DFT results

Compound & Symmetry & Case & Functional & Result \\
\hline
BaPdGeSi2 & I4mm & (100) surface, 8.8 Å film & r2SCAN & average nearest-neighbor distance 2.630 Å; film thickness (nucleus to nucleus) 6.996 Å; minimum nearest-neighbour distance 2.340 Å \\
V2AlC MAX phase & P63/mmc & +4.5% uniaxial strain along [1-100], other dimensions held & r2SCAN & average nearest-neighbor distance 2.203 Å; distance from carbon to the closest atom in its first coordination shell 2.017 Å; distance from carbon to the furthest atom in its first coordination sphere 2.057 Å \\
NaMg2AlS4 & I-42m & +2.4% biaxial strain in the (100) plane, other dimensions held & r2SCAN & average nearest-neighbor distance 2.393 Å; distance from magnesium to the closest atom in its first coordination shell 2.501 Å; distance from magnesium to the furthest atom in its first coordination sphere 2.511 Å \\
MgScPd4Sn2 & R-3m & (11-20) face, 4.6 Å thick layer & r2SCAN & average nearest-neighbor distance 2.670 Å; film thickness (nucleus to nucleus) 2.434 Å; minimum nearest-neighbour distance 2.620 Å \\
HfRuGa & P-62m & (10-10) face, 12.1 Å thick layer & r2SCAN & average nearest-neighbor distance 2.606 Å; film thickness (nucleus to nucleus) 10.94 Å; minimum nearest-neighbour distance 2.457 Å \\
Pb3Mg2S5 & I4/mmm & cell parameters taken from Pb3Cd2S5 & HSE06 & average nearest-neighbor distance 2.650 Å; avg. NN distance at the Mg site (6 neighbors) 2.794 Å \\
Ag2CuSbTe4 & I-42m & (100) face, 6.2 Å thick layer & r2SCAN & average nearest-neighbor distance 2.727 Å; film thickness (nucleus to nucleus) 6.426 Å; minimum nearest-neighbour distance 2.648 Å \\
GaAl4P5 & Imm2 & cell parameters taken from GaAl4As5 & r2SCAN & average nearest-neighbor distance 2.457 Å; avg. NN distance at the P site (4 neighbors) 2.458 Å \\
CoNiCu4 & P3m1 & (11-20) surface, 7.5 Å film & PBEsol & average nearest-neighbor distance 2.404 Å; film thickness (nucleus to nucleus) 6.187 Å; minimum nearest-neighbour distance 2.285 Å \\
TiPt2S2Se4 & Cm & shear strain of +3% between the [100] and [010] directions & HSE06+D3 & average nearest-neighbor distance 2.415 Å; distance from sulfur to the closest atom in its first coordination shell 2.317 Å; distance from sulfur to the furthest atom in its first coordination sphere 2.468 Å \\
magnesium orthovanadate & Cmce & +1.5% (100) biaxial strain, out-of-plane dimension fixed & r2SCAN & average nearest-neighbor distance 1.798 Å; distance from oxygen to the closest atom in its first coordination shell 1.697 Å; distance from oxygen to the furthest atom in its first coordination sphere 1.804 Å \\
cubic ZrPt3 & - & (111) face, 9.2 Å thick layer & r2SCAN & average nearest-neighbor distance 2.752 Å; film thickness (nucleus to nucleus) 6.937 Å; minimum nearest-neighbour distance 2.711 Å \\
Ba2Zn & - & (110) film, about 12 Å thick, with Sr for the outermost Ba & PBEsol & average nearest-neighbor distance 3.253 Å; separation of the outermost nuclei along the surface normal 8.347 Å; substituent–host NN distance in the slab 3.238 Å \\
In2GaBNP3 & P1 & +2% (010) biaxial strain, out-of-plane dimension fixed & HSE06 & average nearest-neighbor distance 1.986 Å; distance from indium to the closest atom in its first coordination shell 2.249 Å; distance from indium to the furthest atom in its first coordination sphere 2.701 Å \\
WCuAl & P3112 & (0001) surface, 4.2 Å film & r2SCAN & average nearest-neighbor distance 2.527 Å; film thickness (nucleus to nucleus) 2.325 Å; minimum nearest-neighbour distance 2.333 Å \\
Hf2CrN & Immm & cell parameters taken from Hf2TiN & PBEsol & average nearest-neighbor distance 2.115 Å; avg. NN distance at the Cr site (2 neighbors) 2.038 Å \\
magnesium gallium selenide & R-3m & cell parameters taken from MgAl2Se4 & HSE06+D3 & average nearest-neighbor distance 2.403 Å; avg. NN distance at the Ga site (4 neighbors) 2.437 Å \\
TiNb & I4/mmm & (110) surface, 8.2 Å film & r2SCAN & average nearest-neighbor distance 2.737 Å; film thickness (nucleus to nucleus) 6.343 Å; minimum nearest-neighbour distance 2.710 Å \\
Ag2In & Pnma & (010) face, 6.3 Å thick layer & r2SCAN & average nearest-neighbor distance 2.893 Å; film thickness (nucleus to nucleus) 4.513 Å; minimum nearest-neighbour distance 2.854 Å \\
Mg4Sb2N & I4/mmm & cell parameters taken from Mg4Bi2N & r2SCAN & average nearest-neighbor distance 2.419 Å; avg. NN distance at the Sb site (9 neighbors) 3.105 Å \\
Nb4SiBi2 & - & (100) slab, thickness t ≈ 10 Å (ordered-cell indices), Ta substitution at the outermost Nb sites & PBEsol & average nearest-neighbor distance 2.641 Å; separation of the outermost nuclei along the surface normal 9.126 Å; substituent–host NN distance in the slab 2.534 Å \\
α-diarsenic tritelluride & - & shear strain of +4.5% between the [001] and [010] directions & r²SCAN+D3(BJ) & average nearest-neighbor distance 2.704 Å; distance from tellurium to the closest atom in its first coordination shell 2.641 Å; distance from tellurium to the furthest atom in its first coordination sphere 3.401 Å \\
Ir2NiCuAl2 & P4mm & -3.6% uniaxial deformation along [110], cell otherwise fixed & r2SCAN & average nearest-neighbor distance 2.458 Å; distance from nickel to the closest atom in its first coordination shell 2.389 Å; distance from nickel to the furthest atom in its first coordination sphere 2.917 Å \\
YCo2Zn & R3m & (11-20) face, 6.0 Å thick layer & PBEsol & average nearest-neighbor distance 2.436 Å; film thickness (nucleus to nucleus) 4.335 Å; minimum nearest-neighbour distance 2.200 Å \\